At the derived from HSE06, and from the study of doping limits (r2SCAN+rVV10, against HSE06's band edges) level, monoclinic Zn₃InAl₅Se₁₂ in C2 shows a separation of the n-type and p-type Fermi-level pinning energies of 0.47 eV.